DFT results

Ag2 In2 Se1 Te3 [C2] by r2SCAN+rVV10 -> EFG tensor eigenvalue Vzz for Se -15.5 ×10²¹ V/m², Se-site field-gradient asymmetry parameter 0.74
Ra1 S2 Se1 V1 [Amm2] by r2SCAN+rVV10 -> volume 23.9 Å^3/atom
Al1 Au1 Se4 Ti1 [I-4] by PBEsol -> formation enthalpy -0.62 eV per atom
C4H4CoN2O6V2 [C2/c] by r2SCAN+rVV10 -> root-mean-square displacement of Co along one axis at 298 K 0.088 Å, root-mean-square displacement of V along one axis at 298 K 0.077 Å, root-mean-square displacement of C along one axis at 298 K 0.126 Å, root-mean-square displacement of O along one axis at 298 K 0.106 Å, root-mean-square displacement of N along one axis at 298 K 0.110 Å, root-mean-square displacement of H along one axis at 298 K 0.202 Å
AgAuSn [R-3m] by r2SCAN -> reflectivity (450 nm) 55 %, reflectivity (550 nm) 55 %, reflectivity (633 nm) 62 %, reflectivity (650 nm) 63 %
As4 Cl1 Fr1 O6 [P6/mmm], at 300 K by r2SCAN+rVV10 -> median mean free path of heat-carrying phonons 5.7 nm, median group velocity vg of the heat carriers 3.0 km s⁻¹, median τ of heat-carrying phonons 1.7 ps
O6 Ru1 Sr1 V1 [P3], at 600 K by r2SCAN -> single-grain lattice thermal conductivity κl (a axis, 100 nm grain) 2.5 W m⁻¹ K⁻¹, intragrain lattice thermal conductivity along b for a grain size of 100 nm 2.5 W m⁻¹ K⁻¹, c-axis κph within one 100 nm crystallite 1.4 W m⁻¹ K⁻¹
Si0.82Ca0.18OxNy glass (N/(N+O) = 0.73) by r2SCAN (remark: a learned potential made the glass) -> total dielectric constant (electronic + ionic) 9.296
Cu1 In1 Se3 Zr1 [Cmcm], Nb incorporated on the Zr sublattice (Nb_Zr), in the growth that favours it most by r2SCAN with HSE06 band edges -> defect formation energy at mid-gap 0.70 eV
Ba3 Fe1 O6 Rh1 [R-3c], at 600 K by r2SCAN+U -> lattice thermal conductivity 2.6 W m⁻¹ K⁻¹, lattice thermal conductivity κ_pure of isotopically pure material 2.6 W m⁻¹ K⁻¹, lattice thermal conductivity including grain-boundary scattering (100 nm grains) 2.2 W m⁻¹ K⁻¹, phononic thermal diffusivity 0.99 mm²/s, isochoric volumetric heat capacity 2.63 MJ/(m³ K), heat-capacity-weighted anharmonic phonon linewidth as a percentage of frequency 5.5
Li2PtH6 (lithium hexahydridoplatinate(IV)) [Fm-3m], conduction electrons by HSE06 with spin–orbit coupling -> Seebeck coefficient S at T = 600 K and doping concentration 1e+18 cm⁻³ -561 uV/K, Seebeck coefficient S at T = 600 K and doping concentration 1e+19 cm⁻³ -364 uV/K, Seebeck coefficient S at T = 600 K and doping concentration 1e+20 cm⁻³ -178 uV/K, Seebeck coefficient S at T = 600 K and doping concentration 1e+21 cm⁻³ -51 uV/K
C1 Ge5 Si2 [P3m1] by PBEsol -> volume 19.2 Å^3/atom
Ca2 Na3 O6 Ta1 [C2/m] by r2SCAN -> electron DOS effective mass 1.3 m_0, Nc at 300 K 3.6e+19 per cm³, energy separation between the two lowest conduction bands 0.46 eV, effective mass of holes 4.4 m_0, hole DOS effective mass 13 m_0, effective DOS Nv (T = 300 K) 1.1e+21 per cm³
Au1 Ge1 P3 Si1 [Cm] by r2SCAN -> nearest-neighbour bond length d(Si–P) 2.21 Å, nearest-neighbour bond length d(Ge–P) 2.30 Å, nearest-neighbour bond length d(Au–P) 2.39 Å
Ti2PdAg [P4/mmm] by r2SCAN+SOC -> volume 16.0 Å^3/atom
AlW2MoO8 [P2/c] by r2SCAN+U shifted to the HSE06 gap -> calculated absorption onset relative to the band gap 0.07 eV, direct-transition absorption onset at α = 10 × 10⁴ cm⁻¹ 2.06 eV, direct absorption coefficient at 589 nm 9.2 per μm, ideal solar cell efficiency η (thickness L = 0.5 μm, direct absorption) 28.9 %
monoclinic hafnium(IV) oxide, C–Ta defect pair (C_O–Ta_Hf) by HSE06 (remark: the host may rearrange around C_O–Ta_Hf(+5); C_O–Ta_Hf(+5) may not be converged) -> Eb ((C_O-Ta_Hf)^5+ from C_O^4+ + Ta_Hf^+, energy cost of separating the pair) -0.85 eV
Ag2BeGeO4 [Pc] by r2SCAN -> volume 11.9 Å^3/atom
Cu2 Hg1 Se2 Si1 Te2 [Fmm2] by r2SCAN+rVV10 -> formation enthalpy -0.22 eV per atom
Cr1 W5 [Cmmm] by r2SCAN -> volume 15.2 Å^3/atom
amorphous Si77Y23 oxynitride with 37% N by r2SCAN (remark: a learned potential made the glass) -> ΔEf -2.350 eV per atom
Mg3V2O8 (magnesium orthovanadate) [Cmce], at 300 K by r2SCAN -> percentage ratio of third-order to harmonic forces under classical thermal sampling 15, 100 × τ_4ph⁻¹/τ_total⁻¹ for heat-carrying modes 4, off-diagonal contribution to lattice thermal conductivity in percent 6
Ta4CoP [I422], As substituting for P, 1 in 4 by PBEsol+DMFT -> largest screened d-shell local moment in the paramagnetic phase 0.123 μB, largest instantaneous d-electron local moment 1.464 μB
Al2 Sr1 [P4/nmm] by r2SCAN -> shortest Al–Al distance 2.75 Å, nearest-neighbour bond length d(Sr–Al) 3.31 Å